Calculated properties

[r2SCAN+rVV10] orthorhombic Hg3PuO2F6 in Cmmm, No. 65: calculated Eg^dir = 1.19 eV, calculated Eg^SOC = 1.05 eV
[DFT-HSE06] cubic Fr2MoBr6 in Fm-3m, No. 225: calculated Eg^dir = 1.46 eV
[DFT-r2SCAN] tetragonal ScNb2Ge2 in P4/mbm, No. 127: n(Ge 4p) per atom summed over filled states = 2.9, barycentre of the filled part of the Ge 4p band referenced to the Fermi energy = -3.40 eV
[r2SCAN shifted to the HSE06 gap] orthorhombic AgBiOSe in Pca21, No. 29: calculated energy difference ΔE (absorption onset minus band gap) = 0.40 eV, absorption threshold for vertical transitions at α = 10 μm⁻¹ = 2.34 eV, direct absorption coefficient at 589 nm = 2.8 per μm, limiting efficiency of a 0.5-micrometre-thick solar cell based on the direct absorption spectrum = 19.4 %
[DFT-r2SCAN] cubic TiCrRuAl in F-43m, No. 216: magnetic moment per atom = 0.75 Bohr magnetons per atom
[DFT-r2SCAN] tetragonal CaIrAs in I41md, No. 109: CIE L* = 76, CIELAB a* = -3, CIELAB b* = 0.00, CIE 1976 a,b chroma = 3
[PBEsol+DMFT] Ir3Co4Rh in P4mm, at 6 GPa: long-time d-shell moment in the paramagnet (maximum over sites) = 1.202 Bohr magnetons, maximum instantaneous local moment of a d shell = 1.727 Bohr magnetons, QP mass enhancement = 2.387
[r2SCAN + SOC] tetragonal Mg2Ir5B2As in P4/mbm, No. 127 (remark: The undoped crystal's own electrons and holes change the coefficient by 10 μV/K or more up to 10²¹ per cm³ at 300 K, up to 10²¹ at 600 K and up to 10²¹ at 900 K, and the second set's often at heavier doping and lower temperature too. Those values, of which some even have their sign reversed, hang on the overlap, and on giving electrons and holes the same relaxation time. r2SCAN can close a real gap): relaxation-time-normalized electrical conductivity of the undoped crystal at 300 K = 250 ×10¹⁸ per Ω m s, relaxation-time-normalized electrical conductivity of the undoped crystal at 600 K = 250 ×10¹⁸ per Ω m s, relaxation-time-normalized electrical conductivity of the undoped crystal at 900 K = 240 ×10¹⁸ per Ω m s
[r2SCAN + SOC] tetragonal Ag5BiF8 in I-4m2, No. 119 (remark: The holes are so heavy that they may hop rather than move in bands, which the calculation assumes): relaxation-time-normalized electrical conductivity of the undoped crystal at 900 K = 0.00024 ×10¹⁸ per Ω m s
[anisotropic Eliashberg theory in r2SCAN] rhombohedral Ti4C3N in R-3m, No. 166: anisotropic Migdal–Eliashberg critical temperature Tc (r²SCAN, SOC-corrected where applicable) = 0.0 K
[DFT-HSE06] rhombohedral EuNi2V2O8 in R-3, No. 148: calculated band gap = 1.75 eV
[DFT-r2SCAN] orthorhombic Pd6Ag5Te in Immm, No. 71: EFG Vzz (Te) = 4.25 ×10²¹ V/m², Te-site field-gradient asymmetry parameter = 0.89